Formula; Space group; System; Functional; Mean density of states in a window of roughly ±0.4 eV centred on E_F [states/eV per atom]
TiSnSSe3; -; neutral missing selenium atom (site 5 of 6) in a sheet, supercell of 36 atoms; r2SCAN; 0.195
Cr2B; I4/mcm; copper-on-chromium substitution, 1/16 substitution; HSE06; 0.430